First-principles data

Q: What does r2SCAN+rVV10 give for rhombohedral Bi2PbPo4 in R-3m?
A: The volume of the unit cell (hexagonal axes) is 781.8 Å³ and the number of atoms in the cell is 21.

Q: What does PET-OMAD-S+D3(BJ) (machine-learned potential) give for hexagonal B5N6Sc in P-62m?
A: The unit cell volume is 109.8 Å³ and the number of formula units Z is 1.

Task: estimate the SOGGA result for tetragonal As7In8Sb in I-42m.
Answer: cell volume V 917.7 Å³ and number of formula units Z 2

Task: estimate the LDA result for ZnTe in F-43m.
Answer: cell volume 218.8 Å³ and number of atoms in the cell 8